First-principles data

triclinic RbSnAlF₆ [P1, no. 1]
functional: r2SCAN
remark: doubtful
average volume per atom: 15.7 Å^3/atom